{"compound": "beryllium manganese sulfide (BeMnS₂)", "space_group": "I4̄2d, tetragonal", "method": "mBEEF", "onset of the high-absorption region (α ≥ 10/μm) [eV]": 3.169, "spectral reflectance at 589 nm [%]": 18.71, "index of refraction n for 589 nm light": 2.525, "extinction coefficient κ (λ = 589 nm)": 0.000, "index of refraction n for 193 nm light": 2.429, "extinction coefficient κ (λ = 193 nm)": 1.156}
{"compound": "BaSiF₆ (barium fluorosilicate)", "space_group": "R3̄, rhombohedral", "system": "same cell size and shape as SrSiF₆", "method": "HSE", "remark": "doubtful: it relaxed to a cell whose proportions differ from the given one's by over 8%", "onset of the high-absorption region (α ≥ 10/μm) [eV]": 10.75, "spectral reflectance at 589 nm [%]": 2.291, "index of refraction n for 589 nm light": 1.357, "extinction coefficient κ (λ = 589 nm)": 0.000, "index of refraction n for 193 nm light": 1.404, "extinction coefficient κ (λ = 193 nm)": 0.000}
{"compound": "Tl₂HfBr₅I", "space_group": "I4mm, tetragonal", "method": "rev-vdW-DF2", "onset of the high-absorption region (α ≥ 10/μm) [eV]": 2.827, "spectral reflectance at 589 nm [%]": 19.93, "index of refraction n for 589 nm light": 2.613, "extinction coefficient κ (λ = 589 nm)": 0.000, "index of refraction n for 193 nm light": 1.591, "extinction coefficient κ (λ = 193 nm)": 1.393}
{"compound": "YScC3N6", "space_group": "Cm", "system": "1 + 1 superlattice", "method": "HSE", "onset of the high-absorption region (α ≥ 10/μm) [eV]": 4.288, "spectral reflectance at 589 nm [%]": 14.52, "index of refraction n for 589 nm light": 2.231, "extinction coefficient κ (λ = 589 nm)": 0.000, "index of refraction n for 193 nm light": 2.188, "extinction coefficient κ (λ = 193 nm)": 1.291}